First-principles data

1. Ga<sub>3</sub>Ag<sub>4</sub>MgBa<sub>2</sub> [P-4m2, tetragonal]: r2SCAN hyperbolic bandwidth 0.00 eV, ⟨ε<sub>2</sub>^inter⟩ (800–2500 nm) 38
2. Ti<sub>3</sub>Co<sub>2</sub>P<sub>6</sub>TeO<sub>24</sub> [R3, rhombohedral]: r2SCAN+U ratio of bulk modulus to shear modulus 1.84, longitudinal sound velocity 7.03 km s⁻¹, shear wave velocity 3.95 km s⁻¹, average sound speed v<sub>avg</sub> 4.40 km s⁻¹, Debye temperature T<sub>D</sub> 565 K, lower limit of lattice thermal conductivity 1.6 W/(m·K)
3. PtCuAgO<sub>4</sub> [C2/m, monoclinic]: r2SCAN log-log slope of magnetic moment versus volume 0.07, hydrostatic bulk modulus 141 GPa
4. InSc<sub>2</sub>O [P6<sub>3</sub>/mmc, hexagonal]: r2SCAN density 5.47 g/cc, E<sub>hull</sub> (compound itself excluded from the hull) 93 meV/atom, cohesive energy of the solid 5.15 eV/atom, density of states at the Fermi level 0.26 per eV per atom